crystal	symmetry	theory	result
HfNbSe2Te2	C2/m, #12	rev-vdW-DF2	unit cell volume (Z = 2) 307.3 Å³
Zr3ON3	I-43m	r2SCAN	unit cell volume (Z = 8) 770.0 Å³
Ta2CrN3	Immm	PBE	cell volume V 123.1 Å³; number of atoms in the cell 12
ScAgTe2	P-42_1m, #113	PET-OMat-S+D3(BJ) (machine-learned potential)	unit cell volume 202.3 Å³; number of atoms in the cell 8; volume per atom 25.28 Å³
Mg10CdPb	P-62m, #189	PBEsol	unit cell volume (Z = 1) 270.4 Å³
Mo2Si	I4/mmm, #139	rVV10	volume of the conventional unit cell (6 atoms) 89.55 Å³
Ag5Au2	I4/mmm, #139	EAM (force field)	unit cell volume (14 atoms) 238.2 Å³
SrCaTi2O6	P4mm, #99	PBEsol	cell volume V 116.6 Å³; number of formula units Z 1
Sr2TiSnO6	Fm-3m, #225	rigid-ion Morse (force field)	cell volume V (Z = 4) 509.4 Å³
Y2Cu2Te3S	Cm, #8	HSE06	volume of the unit cell 417.2 Å³; number of atoms in the cell 16; volume per atom 26.07 Å³
Hf2NbIrO8	Cmm2, #35	PBEsol	unit-cell volume 284.6 Å³; number of formula units Z 2
Re5Si3	I4/mcm	r2SCAN	unit cell volume 432.3 Å³; number of formula units Z 4